Calculated properties

Compound  Symmetry  Method  Remark  E_onset (direct absorption, α = 1/μm) [eV]  Computed onset–gap separation (E_onset − E_gap) [eV]  E_onset (direct absorption, α = 10/μm) [eV]  α_dir(589 nm) [per μm]  Maximum theoretical PV efficiency for a 0.5-micrometer-thick absorber (direct absorption only) [%]
LiFeAlF6  P42nm  r2SCAN+U shifted to the HSE06 gap  -  7.92  3.52  8.60  0.00  0.0
CoSb₂O₃I₂  P1̄  r2SCAN+U+rVV10 shifted to the HSE06 gap  -  3.27  0.25  3.41  0.00  2.2
CsCeIn₂Cl₆  R3  r2SCAN+U shifted to the HSE06 gap  -  5.03  0.78  6.31  0.00  0.0
Li₃CeSe₃  R3̄  r2SCAN shifted to the HSE06 gap  -  4.28  0.81  5.47  0.00  0.1
Na₃I₂Br  I4/mmm  r2SCAN shifted to the HSE06 gap with spin–orbit coupling  -  4.58  0.08  5.82  0.00  0.0
K₂Mg[B₆O₇(OH)₆]₂·4H₂O  P1̄  r2SCAN shifted to the HSE06 gap  -  8.28  0.81  9.42  0.00  0.0
C24H22O12P4Rb2  P-1  r2SCAN+rVV10 shifted to the HSE06 gap  -  3.90  0.02  3.98  0.00  0.1
Cu2S2O7  C2/c  r2SCAN shifted to the HSE06 gap  -  4.39  0.62  5.06  0.00  0.0
FePaGe₂O₈  I4̄m2  r2SCAN+U shifted to the HSE06 gap  -  3.67  0.07  3.78  0.00  0.6
Sr₂NpTiO₆  C2/m  r2SCAN shifted to the HSE06 gap  -  2.98  0.06  3.06  0.00  5.0
KSr2NpBr8  P2/m  r2SCAN+rVV10 shifted to the HSE06 gap  -  5.01  1.23  5.19  0.00  0.0
C4H10CdCl4F6N2  C2/c  r2SCAN+rVV10 shifted to the HSE06 gap  -  5.60  0.43  5.87  0.00  0.0
pyroxmangite (MnSiO₃)  P1̄  r2SCAN+U shifted to the HSE06 gap  -  5.33  1.11  6.71  0.00  0.0
C₆H₁₈Cl₄CoN₂  P1̄  r2SCAN+rVV10 shifted to the HSE06 gap  -  4.77  0.00  6.74  0.00  0.0
KBaAsS₃  P2₁/c  r2SCAN+rVV10 shifted to the HSE06 gap  -  3.12  0.13  3.84  0.00  3.3
Sr₂CdUO₆  P2₁/c  r2SCAN shifted to the HSE06 gap  -  4.65  0.89  4.92  0.00  0.0
Pb₂CrUO₆  C2/m  r2SCAN+U shifted to the HSE06 gap  -  3.22  0.36  3.93  0.00  2.7
TlUCl₅  C2/c  r2SCAN+U shifted to the HSE06 gap  -  4.24  0.91  4.61  0.00  0.1
Ba₂Mg₇F₁₈  P1̄  r2SCAN shifted to the HSE06 gap  -  9.70  0.07  10.31  0.00  0.0
KTmSnCl₆  P312  r2SCAN+rVV10 shifted to the HSE06 gap  4f levels left out  4.79  0.07  4.89  0.00  0.0
RaY₂PdO₅  P4/mbm  r2SCAN shifted to the HSE06 gap  -  3.98  0.18  4.74  0.00  0.0
C₁₈H₁₂ClCu₂N₄O₂  Ama2  r2SCAN+rVV10 shifted to the HSE06 gap  -  2.91  0.19  3.93  0.00  4.0
Bi₆SeO₁₂  R3̄  r2SCAN shifted to the HSE06 gap  -  3.26  0.23  3.44  0.00  2.3
Rb3Tl3CrCl8  C2/m  r2SCAN+U+rVV10 shifted to the HSE06 gap  -  4.85  1.69  6.24  0.00  0.5